HISS gives HfTi3Mn2 (P4/mmm) a unit cell volume (6 atoms) of 92.26 Å³ and a volume per atom of 15.38 Å³.